Crystal & Space group & Functional & Result & experiment \\
\hline
GeAs$_{2}$Te$_{4}$ & R$\bar{3}$m & HSE06+D3 & computed least direct gap 0.37 eV; computed band gap with spin-orbit coupling 0.08 eV; density 6.70 g/cm³ & density = 6.26 g/cm³ (trigonal, X-ray density) \\
Ca$_{6}$SnPbNF & F$\bar{4}$3m & B3LYP & computed band gap 1.1 eV & - \\